At the r2SCAN+rVV10 with HSE06 band edges level, interstitial Sr in SrMg2Sb2 (P-3m1) (in the growth that favours it most) (remark: further charges may be stable) shows a formation energy with Fermi level at valence band top (charge +2) of -0.28 eV, a formation energy with Fermi level at valence band top (charge +1) of 1.12 eV and a formation energy with Fermi level at valence band top (charge 0) of 2.60 eV.